Calculations on VFeNiGa (space group F-43m) with r2SCAN yield a n(Ga 4s) per atom summed over filled states of 1.2, a Ga 4s-band center vs. E_F (occupied states) of -7.95 eV, a n(Ga 4p) per atom summed over filled states of 2.8 and a Ga 4p-band center vs. E_F (occupied states) of -3.86 eV.

Calculations on ScHfZnGa (space group No. 216) with r2SCAN yield a n(Ga 4s) per atom summed over filled states of 1.2, a Ga 4s-band center vs. E_F (occupied states) of -7.03 eV, a n(Ga 4p) per atom summed over filled states of 2.7 and a Ga 4p-band center vs. E_F (occupied states) of -2.81 eV.

Calculations on La4GaSe3 (space group Pm-3m) with r²SCAN+rVV10 yield a n(Ga 4p) per atom summed over filled states of 2.1, a Ga 4p-band center vs. E_F (occupied states) of -0.99 eV, a n(Se 4p) per atom summed over filled states of 4.5 and a Se 4p-band center vs. E_F (occupied states) of -4.17 eV.

Calculations on Sc4PtGeO (space group Cmcm) with r2SCAN yield a n(Ge 4p) per atom summed over filled states of 3.5, a Ge 4p-band center vs. E_F (occupied states) of -2.39 eV, a n(O 2p) per atom summed over filled states of 4.9 and an O 2p-band center vs. E_F (occupied states) of -6.62 eV.

Calculations on Pd₂TeSe₂ (space group No. 11) with r2SCAN yield a n(Pd 4d) per atom summed over filled states of 9.1, a Pd 4d-band center vs. E_F (occupied states) of -3.19 eV, a n(Te 5s) per atom summed over filled states of 1.8, a Te 5s-band center vs. E_F (occupied states) of -11.89 eV, a n(Te 5p) per atom summed over filled states of 4.1 and a Te 5p-band center vs. E_F (occupied states) of -3.73 eV.

Calculations on Y₂Pd₄Al₅ (space group No. 69) with r2SCAN yield a n(Y 4d) per atom summed over filled states of 2.0, an Y 4d-band center vs. E_F (occupied states) of -2.21 eV, a n(Pd 4d) per atom summed over filled states of 9.3, a Pd 4d-band center vs. E_F (occupied states) of -3.75 eV, a n(Al 3p) per atom summed over filled states of 2.3 and an Al 3p-band center vs. E_F (occupied states) of -3.24 eV.

Calculations on La2CoZnSb (space group P4/mmm) with r²SCAN+rVV10 yield a n(Zn 3d) per atom summed over filled states of 10, a Zn 3d-band center vs. E_F (occupied states) of -6.84 eV, a n(Sb 5s) per atom summed over filled states of 1.6, a Sb 5s-band center vs. E_F (occupied states) of -8.86 eV, a n(Sb 5p) per atom summed over filled states of 3.9 and a Sb 5p-band center vs. E_F (occupied states) of -1.97 eV.

Calculations on TlCdZrF₇ (space group No. 63) with r2SCAN yield a n(Tl 6s) per atom summed over filled states of 1.9, a normalized first moment of the occupied Tl 6s projected density of states about the VBM of -1.21 eV, a n(Tl 6p) per atom summed over filled states of 0.3, a normalized first moment of the occupied Tl 6p projected density of states about the VBM of -2.52 eV, a n(Cd 4d) per atom summed over filled states of 9.9 and a normalized first moment of the occupied Cd 4d projected density of states about the VBM of -4.96 eV.

Calculations on FrSb(PO₄)₂ (space group No. 147) with r2SCAN yield a n(O 2p) per atom summed over filled states of 5.1 and a normalized first moment of the occupied O 2p projected density of states about the VBM of -2.78 eV.

Calculations on BaCaAl₄ (space group No. 164) with r2SCAN yield a n(Ba 5p) per atom summed over filled states of 5.9, a Ba 5p-band center vs. E_F (occupied states) of -13.55 eV, a n(Al 3p) per atom summed over filled states of 2.5 and an Al 3p-band center vs. E_F (occupied states) of -2.55 eV.

With r²SCAN+U, we obtain for CsMo₂O₂(PO₄)(P₂O₇) (space group No. 13) a n(Cs 5p) per atom summed over filled states of 6.0, a normalized first moment of the occupied Cs 5p projected density of states about the VBM of -7.01 eV, a n(Mo 4d) per atom summed over filled states of 3.5, a normalized first moment of the occupied Mo 4d projected density of states about the VBM of -4.56 eV, a n(P 3p) per atom summed over filled states of 1.1 and a normalized first moment of the occupied P 3p projected density of states about the VBM of -6.31 eV.

Calculations on BaLaGaO₄ (space group No. 11) with r2SCAN yield a n(Ga 4s) per atom summed over filled states of 0.5, a normalized first moment of the occupied Ga 4s projected density of states about the VBM of -4.71 eV, a n(Ga 4p) per atom summed over filled states of 0.8, a normalized first moment of the occupied Ga 4p projected density of states about the VBM of -2.59 eV, a n(O 2p) per atom summed over filled states of 5.0 and a normalized first moment of the occupied O 2p projected density of states about the VBM of -1.44 eV.